Calculated properties

triclinic K<sub>2</sub>SnSe<sub>3</sub> (space group P-1, No. 2), -1.5% biaxial strain in the (001) plane
functional: r2SCAN
lowest ω<sub>opt</sub>(Γ) (< 0 if imaginary): 36.75 cm⁻¹
orientationally averaged electronic relative permittivity ε<sub>r</sub>,∞: 4.226
polarization-averaged long-wavelength refractive index: 2.056

trigonal WHfSe<sub>3</sub>Te (space group P3m1, No. 156), on the lattice of WTiSe3Te
functional: rVV10
lowest ω<sub>opt</sub>(Γ) (< 0 if imaginary): 14.57 cm⁻¹

Sc2In2AlN5 (space group C2/m)
functional: PET-OMat-S (machine-learned potential)
lowest ω<sub>opt</sub>(Γ) (< 0 if imaginary): 105.2 cm⁻¹
average lattice thermal conductivity at room temperature: 4.459 W/m-K
average lattice thermal conductivity of the isotopically pure crystal at room temperature: 4.460 W/m-K

tetragonal As<sub>3</sub>O<sub>4</sub>I (space group P4/mmm, No. 123)
functional: PBEsol
lowest ω<sub>opt</sub>(Γ) (< 0 if imaginary): -172.7 cm⁻¹

monoclinic CuAgHgSnSe<sub>2</sub>Te<sub>2</sub> (space group C2, No. 5), -0.8% biaxial strain in the (010) plane
functional: PBEsol
lowest ω<sub>opt</sub>(Γ) (< 0 if imaginary): 24.18 cm⁻¹

Sr2ScNbO6 (space group Fm-3m)
functional: r2SCAN+D3(BJ)-ATM
lowest ω<sub>opt</sub>(Γ) (< 0 if imaginary): -153.6 cm⁻¹
orientationally averaged electronic relative permittivity ε<sub>r</sub>,∞: 4.486
polarization-averaged long-wavelength refractive index: 2.118
optical birefringence (extraordinary minus ordinary): 0.000

La₂ZrTaGe₂ (space group No. 71)
functional: PBEsol
lowest ω<sub>opt</sub>(Γ) (< 0 if imaginary): 74.97 cm⁻¹

hexagonal ScRh<sub>3</sub>B<sub>2</sub> (space group P6/mmm, No. 191)
functional: SOGGA
lowest ω<sub>opt</sub>(Γ) (< 0 if imaginary): 17.25 cm⁻¹

orthorhombic MgTa<sub>2</sub>O<sub>6</sub> (space group Amm2, No. 38)
functional: MACE-MPA-0 (machine-learned potential)
lowest ω<sub>opt</sub>(Γ) (< 0 if imaginary): 51.49 cm⁻¹

ScRhAu2 (space group P4/mmm), -3% uniaxial strain along [110]
functional: PET-MAD-S 1.6 (machine-learned potential)
lowest ω<sub>opt</sub>(Γ) (< 0 if imaginary): 92.33 cm⁻¹

Au2AgSn6 (space group C2/m)
functional: SevenNet-l3i5 (machine-learned potential)
lowest ω<sub>opt</sub>(Γ) (< 0 if imaginary): 13.43 cm⁻¹

4H-Ge (space group P63/mmc), +2.4% biaxial strain in the (11-20) plane
functional: r2SCAN
lowest ω<sub>opt</sub>(Γ) (< 0 if imaginary): 52.31 cm⁻¹

trigonal InAl<sub>2</sub>AsBi<sub>2</sub> (space group P3m1, No. 156)
functional: PBEsol
lowest ω<sub>opt</sub>(Γ) (< 0 if imaginary): 23.58 cm⁻¹

wurtzite BP, -1.2% uniaxial strain along [0001]
functional: SOGGA11
lowest ω<sub>opt</sub>(Γ) (< 0 if imaginary): 196.9 cm⁻¹
orientationally averaged electronic relative permittivity ε<sub>r</sub>,∞: 9.498
polarization-averaged long-wavelength refractive index: 3.082
optical birefringence (extraordinary minus ordinary): 0.056
experimental value: unstrained BP (F-43m): refractive index 3.34 (at 458 nm, 298 K, Brewster angle); unstrained BP (zinc-blende, F-43m): electronic permittivity 8.2

trigonal CdZnSeTe (space group P3m1, No. 156), -3% biaxial strain in the (0001) plane
functional: HSE06
lowest ω<sub>opt</sub>(Γ) (< 0 if imaginary): 24.58 cm⁻¹

cubic PdAlSb (space group F-43m, No. 216)
functional: SevenNet-l3i5 (machine-learned potential)
lowest ω<sub>opt</sub>(Γ) (< 0 if imaginary): 145.7 cm⁻¹

tetragonal ScZrZnCd (space group I4/mmm, No. 139)
functional: PET-MAD-S 1.6 (machine-learned potential)
lowest ω<sub>opt</sub>(Γ) (< 0 if imaginary): 83.99 cm⁻¹

Sr2ZnWO6 (space group I4/m)
functional: r2SCAN
lowest ω<sub>opt</sub>(Γ) (< 0 if imaginary): 14.59 cm⁻¹
orientationally averaged electronic relative permittivity ε<sub>r</sub>,∞: 4.389
polarization-averaged long-wavelength refractive index: 2.095
optical birefringence (extraordinary minus ordinary): 0.010

rhombohedral KCa<sub>2</sub>InCl<sub>6</sub> (space group R3, No. 146)
functional: PET-MAD-S 1.6 (machine-learned potential)
lowest ω<sub>opt</sub>(Γ) (< 0 if imaginary): 43.71 cm⁻¹

tetragonal SrHg<sub>3</sub>Ga (space group I4mm, No. 107), +1.5% uniaxial strain along [100], other dimensions held
functional: PBEsol
lowest ω<sub>opt</sub>(Γ) (< 0 if imaginary): 22.65 cm⁻¹

cubic Y<sub>2</sub>NiZn (space group Fm-3m, No. 225)
functional: PET-OMat-S (machine-learned potential)
lowest ω<sub>opt</sub>(Γ) (< 0 if imaginary): 60.63 cm⁻¹

cubic Mg<sub>3</sub>HgS<sub>4</sub> (space group P-43m, No. 215)
functional: PBEsol
lowest ω<sub>opt</sub>(Γ) (< 0 if imaginary): 53.88 cm⁻¹
orientationally averaged electronic relative permittivity ε<sub>r</sub>,∞: 5.132
polarization-averaged long-wavelength refractive index: 2.265
optical birefringence (extraordinary minus ordinary): 0.000

NiSi2 (space group Fm-3m)
functional: LDA
lowest ω<sub>opt</sub>(Γ) (< 0 if imaginary): 321.1 cm⁻¹

cubic Cu<sub>3</sub>SbS<sub>4</sub> (space group P-43m, No. 215), on the lattice of Cu3AsS4
functional: HSE06
lowest ω<sub>opt</sub>(Γ) (< 0 if imaginary): 60.28 cm⁻¹